Computed values

Task: estimate the r2SCAN result for Pr5Ga3 in I4/mcm, tetragonal.
Answer: energy above hull 19 meV/atom, states at Fermi level 0.74 per eV per atom, unenhanced Sommerfeld coefficient 14.00 mJ/(mol K²), density 6.66 g/cm³ and net moment without 4f moments 0.50 μB per formula unit

Task: estimate the PBEsol result for BeTi in Pm-3m (remark: doubtful: differences from other cells or methods may come from unequal k-meshes, smearings or other settings).
Answer: heat capacity at constant pressure at 300 K 39.14 J/(mol K) and entropy at 298.15 K 37.36 J/(mol K)

Task: estimate the r2SCAN+DMFT at 600 K with a fixed double counting result for YNiAl in P-62m, hexagonal.
Answer: magnetic ions' share of the states at the poorer edge of the gap by DMFT, taken as 0 if there is no gap or a wide band sets it 0.00 % and electronic heat capacity coefficient by DMFT 5.91 mJ/(mol K²)

Task: estimate the PBEsol+DMFT result for Mg2Co3Ga in R-3m, rhombohedral.
Answer: electronic heat capacity coefficient γ 95.10 mJ/(mol K²)

Q: What does r2SCAN give for Sc2AuZn in Pmmn, orthorhombic?
A: The energy above hull is 0.0 meV/atom, the cohesive energy is 3.88 eV/atom, the states at Fermi level is 0.30 per eV per atom, the unenhanced Sommerfeld coefficient is 2.84 mJ/(mol K²), the density is 7.76 g/cm³ and the formation energy with spin-orbit coupling is -0.671 eV/atom.

As measured, Ca3Ti2O7 (Cmc21) has a standard entropy of 56.1 cal/(mol K) (298 K).
Task: estimate the r2SCAN result for Ca3Ti2O7 in Cmc21.
Answer: vibrational entropy (50 K) 10 J/(mol K), vibrational entropy (100 K) 48 J/(mol K), vibrational entropy (200 K) 145 J/(mol K), vibrational entropy (298 K) 230 J/(mol K), vibrational entropy (600 K) 414 J/(mol K) and vibrational entropy (1000 K) 560 J/(mol K)

Q: What does r2SCAN give for EuSc3S6 in P21/m?
A: The energy above hull is 53 meV/atom, the cohesive energy is 5.32 eV/atom, the states at Fermi level is 0.41 per eV per atom, the unenhanced Sommerfeld coefficient is 9.7 mJ/(mol K²) and the density is 3.83 g/cm³.

Q: What does r2SCAN give for Y2Pd6Sb3 in P-62m?
A: The energy above hull is 148 meV/atom, the cohesive energy is 4.40 eV/atom, the states at Fermi level is 0.41 per eV per atom, the unenhanced Sommerfeld coefficient is 10.6 mJ/(mol K²), the density is 8.67 g/cm³ and the formation energy with spin-orbit coupling is -0.714 eV/atom.

Q: What does r2SCAN+rVV10 give for amorphous ZrO2-La2O3-SiO2 (molar ratio 61.7:23.5:14.8) (remark: a learned potential made the glass)?
A: The vibrational entropy at 300 K is 2.51 k_B per atom and the zero-point energy is 65.8 meV/atom.

Task: estimate the PBEsol+DMFT result for corundum V2O3 (-2% biaxial strain in the (10-10) plane).
Answer: electronic heat capacity coefficient γ 33.720 mJ/(mol K²)

Q: What does r2SCAN give for Y2PdGe6 in Amm2, orthorhombic?
A: The energy above hull is 85 meV/atom, the cohesive energy is 4.48 eV/atom, the states at Fermi level is 0.23 per eV per atom, the unenhanced Sommerfeld coefficient is 4.95 mJ/(mol K²) and the density is 6.64 g/cm³.

Q: What does PBEsol+DMFT give for Sc4IrCoPt2 in R-3m, rhombohedral (on the lattice of Sc4IrCoNi2)?
A: The electronic heat capacity coefficient γ is 17.552 mJ/(mol K²).

Q: What does r2SCAN give for CuAuAl in Ama2, orthorhombic?
A: The energy above hull is 9 meV/atom, the cohesive energy is 3.93 eV/atom, the states at Fermi level is 0.26 per eV per atom, the unenhanced Sommerfeld coefficient is 1.86 mJ/(mol K²), the density is 11.08 g/cm³ and the formation energy with spin-orbit coupling is -0.309 eV/atom.

Q: What does r2SCAN give for Zr3NiPdAuZn3 in P-6, hexagonal?
A: The energy above hull is 8 meV/atom, the cohesive energy is 4.27 eV/atom, the states at Fermi level is 0.67 per eV per atom, the unenhanced Sommerfeld coefficient is 14.13 mJ/(mol K²), the density is 9.06 g/cm³ and the formation energy with spin-orbit coupling is -0.541 eV/atom.

Task: estimate the PBEsol+DMFT result for the (10-10) surface of Ti6Bi2P in P-62m (6.3 Å film).
Answer: electronic heat capacity coefficient γ 67.329 mJ/(mol K²)

Task: estimate the r2SCAN result for BaSrCa2Pt in P4/mmm, tetragonal.
Answer: energy above hull 60 meV/atom, cohesive energy 3.19 eV/atom, states at Fermi level 0.66 per eV per atom, unenhanced Sommerfeld coefficient 7.75 mJ/(mol K²), density 4.10 g/cm³ and formation energy with spin-orbit coupling -0.431 eV/atom

Q: What does r2SCAN give for Sc3Pt3Zn in Cmcm, orthorhombic?
A: The energy above hull is 77 meV/atom, the cohesive energy is 5.48 eV/atom, the states at Fermi level is 0.64 per eV per atom, the unenhanced Sommerfeld coefficient is 10.50 mJ/(mol K²), the density is 10.12 g/cm³ and the formation energy with spin-orbit coupling is -1.100 eV/atom.

Task: estimate the r2SCAN result for La2Au3Al in Pmm2, orthorhombic.
Answer: energy above hull 8 meV/atom, cohesive energy 4.49 eV/atom, states at Fermi level 0.64 per eV per atom, unenhanced Sommerfeld coefficient 9.06 mJ/(mol K²), density 10.26 g/cm³ and formation energy with spin-orbit coupling -0.892 eV/atom

Q: What does PBEsol+DMFT give for VO2(R) (VO2)?
A: The electronic heat capacity coefficient γ is 20.604 mJ/(mol K²).

Q: What does r2SCAN give for PtGeSe in Pca21, orthorhombic?
A: The vibrational entropy (50 K) is 7.2 J/(mol K), the vibrational entropy (100 K) is 28.5 J/(mol K), the vibrational entropy (200 K) is 67.5 J/(mol K), the vibrational entropy (298 K) is 94.5 J/(mol K), the vibrational entropy (600 K) is 144.9 J/(mol K) and the vibrational entropy (1000 K) is 182.7 J/(mol K).

Task: estimate the r2SCAN result for Au3GaSn in P21/m, monoclinic.
Answer: energy above hull 44 meV/atom, cohesive energy 3.37 eV/atom, states at Fermi level 0.34 per eV per atom, unenhanced Sommerfeld coefficient 3.95 mJ/(mol K²), density 12.77 g/cm³ and formation energy with spin-orbit coupling -0.104 eV/atom

Task: estimate the r2SCAN result for MgNiGe2 in P4/nmm.
Answer: energy above hull 104 meV/atom, cohesive energy 3.70 eV/atom, states at Fermi level 0.30 per eV per atom, unenhanced Sommerfeld coefficient 2.88 mJ/(mol K²) and density 6.01 g/cm³

Q: What does r2SCAN give for FeB-type YPt?
A: The heat capacity at constant pressure at 300 K is 50.2 J/(mol K), the specific heat at 300 K is 0.177 J/(g K) and the electrons part of heat capacity is 0.8 J/(mol K).

Task: estimate the r2SCAN, harmonic, at constant volume result for LaTiN2 in Pmmn, orthorhombic.
Answer: harmonic heat capacity at 298 K by r2SCAN 80.4 J/(mol K)